{"formula": "AgRhF4", "sg": "C2/c, No. 15", "xc": "r2SCAN meta-GGA", "nearest-neighbour Rh–F distance [Å]": 1.94, "nearest-neighbour Ag–F distance [Å]": 2.28}
{"formula": "C7H7IO2", "sg": "P21", "xc": "r²SCAN+rVV10", "shear modulus [GPa]": 5.6, "E-modulus [GPa]": 14.2, "Poisson's coefficient ν": 0.27, "density ρ [g/cm³]": 2.28, "inverse volume compressibility [GPa]": 9.7, "universal anisotropy index A^U": 2.4}
{"formula": "K4ZnAs2", "sg": "R-3m, No. 166", "case": "v_K center, Wyckoff position 6c at (0, 0, 0.21)", "xc": "r²SCAN+rVV10 with HSE06 band edges", "remark": "further charges may be stable", "unpaired electron count at charge 0": 1, "unpaired electron count at charge -1": 0.00}
{"formula": "SrAl2Ge2O8", "sg": "P-3, No. 147", "xc": "r²SCAN shifted to the HSE06 gap", "direct absorption edge (α = 1 μm⁻¹) [eV]": 6.20, "calculated energy difference ΔE (absorption onset minus band gap) [eV]": 0.46, "direct absorption edge (α = 10 μm⁻¹) [eV]": 6.98, "direct-transition absorption coefficient α(589 nm) [per μm]": 0.00, "maximum theoretical PV efficiency for a 0.5-micrometer-thick absorber (direct absorption only) [%]": 0.0}
{"formula": "PtNb2S4Se2", "sg": "C2/m, No. 12", "case": "freestanding sheet, 1-layer", "xc": "rVV10", "cleavage energy E_cl [J m-2]": 0.45}
{"formula": "NaZn(CO3)(OH)", "sg": "Pc, No. 7", "xc": "r2SCAN meta-GGA", "remark": "signs depend on the cell's orientation", "electrooptic constant r23 [pm/V]": 3.19, "electrooptic constant r42 [pm/V]": 2.37, "electrooptic constant r33 [pm/V]": -2.36, "electrooptic constant r62 [pm/V]": 1.08, "electrooptic constant r21 [pm/V]": 1.07, "electrooptic constant r13 [pm/V]": 0.99}
{"formula": "MoPNSe3", "sg": "P-1", "xc": "r²SCAN+rVV10", "magnetic moment [μB/atom]": 0.00}
{"formula": "NiMnTi2O6", "sg": "R3, No. 146", "case": "T = 300 K", "xc": "r²SCAN+U", "frequency at 50% cumulative lattice thermal conductivity for 100 nm grains [cm-1]": 99, "frequency at 90% cumulative lattice thermal conductivity for 100 nm grains [cm-1]": 239}
{"formula": "Bi2SeS2", "sg": "R-3m", "case": "at 300 K", "xc": "r²SCAN+rVV10", "lattice thermal conductivity along the a axis within a single 100 nm grain [W m-1 K-1]": 2.3, "lattice thermal conductivity along the b axis within a single 100 nm grain [W m-1 K-1]": 2.3, "c-axis κ_ph within one 100 nm crystallite [W m-1 K-1]": 0.49}
{"formula": "Ba2FeNbO6", "sg": "Fm-3m, No. 225", "case": "T = 300 K", "xc": "r²SCAN+U", "phonon thermal conductivity [W m-1 K-1]": 6.1, "κ_lat without phonon-isotope scattering [W m-1 K-1]": 6.1, "κ_lat (grain size 100 nm) [W m-1 K-1]": 4.6, "phonon thermal diffusivity D_ph [mm²/s]": 2.4, "constant-volume heat capacity [MJ/(m³ K)]": 2.55, "specific-heat-weighted anharmonic phonon linewidth in percent of frequency": 2.5}
{"formula": "TiSnO4", "sg": "Cm, No. 8", "case": "T = 300 K", "xc": "r2SCAN meta-GGA", "median MFP of heat-carrying phonons [nm]": 44, "median group velocity of heat-carrying phonons [km s⁻¹]": 3.7, "median lifetime of heat-carrying phonons [ps]": 9.4}
{"formula": "hauerite (MnS2)", "sg": "Pa-3", "xc": "r2SCAN meta-GGA", "manganese electric field gradient (V_zz) [×10²¹ V/m²]": 0.50, "Mn quadrupolar asymmetry parameter η_Q": 0.59, "size of the Mn NMR quadrupolar coupling C_Q [MHz]": 4.03, "highest Mn NQR frequency [MHz]": 1.14, "sulfur electric field gradient (V_zz) [×10²¹ V/m²]": 24.2, "S quadrupolar asymmetry parameter η_Q": 0.01}
{"formula": "CuMgZnF6", "sg": "P42nm, No. 102", "xc": "r2SCAN meta-GGA", "calculated direct gap E_g^dir [eV]": 1.12}
{"formula": "Ba2SnTaO6", "sg": "I4/m, No. 87", "xc": "r2SCAN meta-GGA", "real part of the dielectric function at 633 nm": 2.6, "imaginary dielectric function ε_2(633 nm)": 0.56}
{"formula": "YCoSb", "sg": "Pnma, No. 62", "xc": "r2SCAN meta-GGA", "DOS at the Fermi level (SOC included) [per eV per atom]": 0.11}
{"formula": "L10 CoPt", "sg": "P4/mmm", "case": "+2% uniaxial strain along [001], other dimensions held", "xc": "r2SCAN meta-GGA", "minimum optical phonon frequency ω_min at the Γ point (imaginary modes negative) [cm-1]": 145.4}
{"formula": "LiHfF5", "sg": "C2/c, No. 15", "xc": "r2SCAN meta-GGA", "m_h at 16° to the (100) plane normal [m_0]": 9.1, "effective mass of holes in the b direction [m_0]": 14, "hole effective mass at 16° from the c axis [m_0]": 29}
{"formula": "Li2AgPaSe4", "sg": "P2/m, No. 10", "xc": "r²SCAN shifted to the HSE06 gap", "long-wavelength refractive index": 2.83, "electronic contribution to the dielectric constant": 8.01, "index of refraction n for 589 nm light": 3.02, "zero-frequency electronic birefringence Δn(0)": 0.396, "birefringence value (Δn) at λ = 589 nm": 1.011, "direct absorption edge (α = 1 μm⁻¹) [eV]": 1.48}
{"formula": "ThCu2Sn2", "sg": "P4/nmm", "xc": "r2SCAN meta-GGA", "partial DOS of Th 6d states at E_F per eV and Th atom": 0.27, "partial DOS of Th 5f states at E_F per eV and Th atom": 0.27, "partial DOS of Cu 3d states at E_F per eV and Cu atom": 0.048, "partial DOS of Sn 5s states at E_F per eV and Sn atom": 0.030, "partial DOS of Sn 5p states at E_F per eV and Sn atom": 0.16}
{"formula": "Si3Ge(110) [diamond structure (100)]/MgTe(11-20) interface", "xc": "r²SCAN+rVV10", "minimum interfacial distance [Å]": 2.57, "interfacial dipole energy [eV]": -0.541}
{"formula": "Cd2ZnTe2Se", "sg": "Cc, No. 9", "xc": "r²SCAN+rVV10", "calculated band gap [eV]": 1.16}
{"formula": "MnCrVSe4", "sg": "Cm, No. 8", "case": "T = 300 K", "xc": "r2SCAN meta-GGA", "remark": "metallic, and in good metals electrons carry most of the heat; the lattice part leaves out scattering by electrons, so may be too high", "lattice thermal conductivity along the a axis [W m-1 K-1]": 3.0, "κ_ph ∥ b [W m-1 K-1]": 3.8, "lattice thermal conductivity along the c axis [W m-1 K-1]": 2.6}
{"formula": "Ca4In3", "sg": "R-3m, No. 166", "xc": "r2SCAN meta-GGA", "electronic density of states at the Fermi level N(E_F) [per eV per atom]": 0.45}
{"formula": "LaNi3ZnAl", "sg": "P2/m", "xc": "r²SCAN+SOC", "mean atomic volume [Å³/atom]": 15.5}
{"formula": "TiNb2Al9", "sg": "Fmmm, No. 69", "case": "at 2.5 gigapascals", "xc": "PET-OMat-S (machine-learned potential)", "minimum optical phonon frequency ω_min at the Γ point (imaginary modes negative) [cm-1]": 121.5}
{"formula": "tetragonal double perovskite Sr2GaSbO6", "case": "N_O center, Wyckoff site 4e at 0, 0, 0.25, growth conditions giving the lowest defect formation energy", "xc": "r²SCAN with HSE06 band edges", "formation energy for E_F in the middle of the band gap [eV]": 3.48}
{"formula": "ScGaAl2O6", "sg": "P21/m", "xc": "r2SCAN meta-GGA", "magnetic moment [μB/atom]": 0.00}
{"formula": "CsCl-type ScAl", "xc": "r2SCAN meta-GGA", "magnetic moment [μB/atom]": 0.00}
{"formula": "Zr3Rh2CuAl3", "sg": "P-62m", "xc": "r2SCAN meta-GGA", "bare conduction-electron plasma energy E_p [eV]": 3.35, "minimum unscreened ħω_p over polarizations [eV]": 1.77, "lowest volume plasmon energy E_p [eV]": 16.21, "solar absorptance α_s (opaque) [%]": 41, "visible light transmittance of a 10 nm film [%]": 17, "hyperbolic bandwidth [eV]": 0.29}
{"formula": "TaNb2W", "sg": "Fm-3m, No. 225", "xc": "r2SCAN meta-GGA", "Im ε_inter at ħω = 3 eV": 21, "Im ε_inter at ħω = 5 eV": 22}
{"formula": "MgTa2O6", "sg": "P42/mnm", "case": "-3% biaxial strain in the (001) plane", "xc": "r2SCAN meta-GGA", "unit-cell edge length a [Å]": 4.582, "lattice constant c [Å]": 9.380, "density ρ [g/cm³]": 8.130, "mean nearest-neighbour distance [Å]": 1.963, "shortest O–neighbor distance in the first coordination shell [Å]": 1.948, "longest O–X distance (X = first-shell neighbor) [Å]": 2.089, "experimental value": "unstrained MgTa2O6 (trirutile, P42/mnm): a = 4.713, c = 9.187 Å"}
{"formula": "Ti2AgZn", "sg": "P4mm, No. 99", "xc": "r2SCAN meta-GGA", "number of electrons in occupied 3d states per Ti atom": 3.0, "Ti 3d-band center vs. E_F (occupied states) [eV]": -1.41, "number of electrons in occupied 4d states per Ag atom": 9.8, "Ag 4d-band center vs. E_F (occupied states) [eV]": -5.29, "number of electrons in occupied 3d states per Zn atom": 10, "Zn 3d-band center vs. E_F (occupied states) [eV]": -7.58}